Task: estimate the r²SCAN result for BiMgSc₂O₆ [R3].
Answer: elastic constant C11 266 GPa, elastic constant C12 125 GPa, elastic constant C13 96.5 GPa, elastic constant C33 208 GPa, elastic constant C44 72.3 GPa and elastic constant C14 5.5 GPa

Q: What does r2SCAN+rVV10 give for LaCu₂Sb₂O₄Se₂ [I4/mmm]?
A: The density of states at the Fermi level with spin-orbit coupling is 0.20 per eV per atom.

Q: What does HSE give for Sr₂MgS₃ [P3̄m1]?
A: The V/N is 24 A^3/atom.

Q: What does r²SCAN give for Sc5Mg2Pt2In [P4/mbm]?
A: The bare intraband plasma frequency ħω_p is 2.84 eV, the lowest bare plasma energy over all polarisations is 2.10 eV, the lowest plasmon energy is 12.38 eV, the solar absorptance of an opaque sample is 44 %, the visible transmittance T_vis at a film thickness of 10 nm is 29 % and the hyperbolic bandwidth is 0.00 eV.

Task: estimate the r2SCAN shifted to the HSE06 gap result for Rb₄Hg₃F₁₀ [I4/mmm].
Answer: optical absorption edge at 1 μm⁻¹ (direct transitions only) 5.03 eV, theoretical onset energy in excess of the band gap Eg 2.33 eV, optical absorption edge at 10 μm⁻¹ (direct transitions only) 5.32 eV, 589 nm absorption coefficient due to k-conserving transitions 0.00 per μm and η_max of an ideal 0.5 μm thick solar cell (direct transitions only) 0.0 %

Q: What does r²SCAN give for BAM (aluminum magnesium boride) (at 300 K)?
A: The median mean free path Λ of thermal energy carriers is 29 nm, the median phonon group velocity (heat-carrying modes) is 6.7 km s⁻¹ and the median phonon lifetime (heat-carrying modes) is 4.8 ps.

Task: estimate the r2SCAN+rVV10 result for Ag₃ReCl₇ [Cm].
Answer: V/N 24 A^3/atom

Task: estimate the HSE result for CaInGaO₄ [Cmcm].
Answer: theoretical electronic band gap 3.1 eV